crystal & symmetry & theory & result \\
\hline
SiGe & No. 51 & rSCAN & unit cell volume 85.59 Å³; number of formula units Z 2; volume per atom 21.40 Å³ \\
Mo3Mn3B8 & No. 25 & r²SCAN & unit cell volume 124.2 Å³; number of formula units Z 1 \\
Y3CSe2 & Fddd & r²SCAN & unit cell volume (Z = 16) 2053 Å³ \\
wurtzite BeSe & No. 186 & GGA-PBE & unit cell volume 69.44 Å³; number of atoms in the cell 4 \\
Fe14NiRh & Cmmm & r²SCAN & unit cell volume 381.1 Å³; number of formula units Z 2 \\
WSeS & No. 12 & rev-vdW-DF2 & unit cell volume 465.3 Å³; number of formula units Z 8 \\
ZrNi2Sn & Fm-3m & PET-OMat-S (machine-learned potential) & unit cell volume (16 atoms) 250.1 Å³ \\
ordered AlAs0.5Sb0.5 & No. 160 & PBEsol+D3(BJ) & unit cell volume (hexagonal axes, 12 atoms) 308.1 Å³; volume per atom 25.68 Å³ \\